{"compound": "monoclinic Al9NbTaTi", "space_group": "Cm", "method": "PET-OMAD-S (machine-learned potential)", "volume of the conventional unit cell (Z = 2) [Å³]": 374.5, "volume per atom [Å³]": 15.60}
{"compound": "tetragonal Pt3YLa2Ge4", "space_group": "P-4m2", "method": "r2SCAN meta-GGA", "volume of the conventional unit cell [Å³]": 211.6, "number of formula units Z": 1}